We ran r²SCAN on PdSeO₃ (Pnma) and found that its mean Pd on-site force constant is 312 N/m, its mean Se on-site force constant is 477 N/m and its mean O on-site force constant is 239 N/m.
When NiAs-type CoSb is calculated with r²SCAN, the mean Co on-site force constant is 136 N/m and the mean Sb on-site force constant is 145 N/m.
When PbZrO₃ (P2₁/c) is calculated with r²SCAN, the mean Pb on-site force constant is 123 N/m, the mean Zr on-site force constant is 314 N/m and the mean O on-site force constant is 157 N/m.
We ran r²SCAN+rVV10 on SbAsSe₃ (Pnma) and found that its mean Sb on-site force constant is 96 N/m, its mean As on-site force constant is 86 N/m and its mean Se on-site force constant is 85 N/m.
When CH3O3PSn (P21/c) is calculated with r²SCAN+rVV10, the mean Sn on-site force constant is 184 N/m, the mean H on-site force constant is 219 N/m, the mean C on-site force constant is 775 N/m, the mean P on-site force constant is 931 N/m and the mean O on-site force constant is 321 N/m.
When GdVO₄ (P4/nbm) is calculated with r²SCAN, the mean Gd on-site force constant is 185 N/m, the mean V on-site force constant is 685 N/m and the mean O on-site force constant is 223 N/m.
When La₆Ni₆P₁₇ (I-43m) is calculated with r²SCAN, the mean La on-site force constant is 97 N/m, the mean Ni on-site force constant is 184 N/m and the mean P on-site force constant is 180 N/m.
When CrVS₃ (P2₁/m) is calculated with r²SCAN, the mean Cr on-site force constant is 183 N/m, the mean V on-site force constant is 172 N/m and the mean S on-site force constant is 149 N/m.
We ran r²SCAN+rVV10 on Sr₃Te₂Se (Immm) and found that its mean Sr on-site force constant is 67 N/m, its mean Te on-site force constant is 74 N/m and its mean Se on-site force constant is 60 N/m.
We ran r²SCAN on Sr₂LaBiO₆ (P2₁/c) and found that its mean Sr on-site force constant is 101 N/m, its mean La on-site force constant is 208 N/m, its mean Bi on-site force constant is 460 N/m and its mean O on-site force constant is 135 N/m.
We ran r²SCAN on SrCu₃O₄ (Cmmm) and found that its mean Sr on-site force constant is 103 N/m, its mean Cu on-site force constant is 242 N/m and its mean O on-site force constant is 168 N/m.
When SrIrP (P213) is calculated with r²SCAN, the mean Sr on-site force constant is 75 N/m, the mean Ir on-site force constant is 216 N/m and the mean P on-site force constant is 208 N/m.